Simulation summary

Formula & Symmetry & Functional & Remark & B/G & Speed of sound (longitudinal) [km/s] & Speed of sound (transverse waves) [km/s] & Average sound speed v_avg [km/s] & Θ_D [K] & Minimum lattice thermal conductivity [W/mK] \\
\hline
Pr2SiO4Te & Pbcm & DFT (r2SCAN) & - & 2.09 & 5.42 & 2.93 & 3.27 & 383 & 0.97 \\
AgBaP & #194 & r²SCAN+rVV10 & - & 1.57 & 4.28 & 2.51 & 2.78 & 281 & 0.59 \\
MnB₂H₈ & #118 & DFT (r2SCAN) & - & 3.14 & 5.38 & 2.54 & 2.86 & 421 & 1.4 \\
Sc5Se4S & I4/m & DFT (r2SCAN) & metallic, and in good metals electrons carry most of the heat & 1.78 & 5.62 & 3.18 & 3.54 & 389 & 0.91 \\
Zr₂NiSrN₄ & #63 & DFT (r2SCAN) & metallic, and in good metals electrons carry most of the heat & 1.71 & 7.09 & 4.06 & 4.52 & 572 & 1.5 \\
Al₉Ni₂La & #141 & DFT (r2SCAN) & metallic, and in good metals electrons carry most of the heat & 2.02 & 6.32 & 3.45 & 3.85 & 453 & 1.2 \\
Al₃Mn₄Sc₂C₃ & #15 & DFT (r2SCAN) & metallic, and in good metals electrons carry most of the heat & 1.03 & 7.48 & 4.86 & 5.33 & 684 & 1.8 \\
Ru₂Ca₂GeSi & #99 & DFT (r2SCAN) & metallic, and in good metals electrons carry most of the heat & 1.59 & 5.03 & 2.94 & 3.26 & 356 & 0.82 \\
SrIrCuAl5 & Imm2 & DFT (r2SCAN) & metallic, and in good metals electrons carry most of the heat & 1.48 & 5.45 & 3.25 & 3.60 & 406 & 0.95 \\
MoWSeS₃ & #187 & r²SCAN+rVV10 & - & 1.43 & 4.05 & 2.44 & 2.70 & 303 & 0.71 \\
SrSiAs₂ & #122 & r²SCAN+rVV10 & - & 2.27 & 4.35 & 2.29 & 2.56 & 261 & 0.58 \\
GaRuNiHf & #216 & DFT (r2SCAN) & metallic, and in good metals electrons carry most of the heat & 4.64 & 4.57 & 1.87 & 2.12 & 258 & 0.77 \\